Calculated properties

GaAuHf (P-6m2) by r²SCAN with spin–orbit coupling (remark: The undoped crystal's own electrons and holes change the coefficient by 10 μV/K or more up to 10²¹ per cm³ at 300 K, up to 10²¹ at 600 K and up to 10²¹ at 900 K, and the second set's often at heavier doping and lower temperature too. Those values, of which some even have their sign reversed, hang on the overlap, and on giving electrons and holes the same relaxation time. HSE06 gives these bands no gap) => undoped a-axis Seebeck coefficient at 300 K -5 uV/K, undoped a-axis Seebeck coefficient at 600 K 0 uV/K, undoped a-axis Seebeck coefficient at 900 K 8 uV/K, Seebeck coefficient along c at zero doping and T = 300 K -49 uV/K, Seebeck coefficient along c at zero doping and T = 600 K -70 uV/K, Seebeck coefficient along c at zero doping and T = 900 K -80 uV/K